First-principles data

ordered Zr0.5Ti0.5Te2 (space group C2/m), uniaxially strained by -1.2% along [100] | rVV10 | distance from Zr to its farthest first-shell neighbor: 2.912 Å | mean transverse strain ε_trans: 0.247 %
intermetallic ZrTi4Ir (space group C2/m), (001) plane strained biaxially by +0.75% | DFT (r2SCAN) | distance from Zr to its farthest first-shell neighbor: 3.237 Å | strain along the (001) plane normal: -0.641 %